Compound  Symmetry  Method  Volume magnetization μ0M [T]  Spin polarization at the Fermi level [%]
SrIrO3  R-3c  DFT (r2SCAN)  0.19  -90
VNi4Pt4  P1, no. 1  DFT (r2SCAN)  0.25  -46
La6N5  C2/m, no. 12  DFT (r2SCAN)  0.058  -2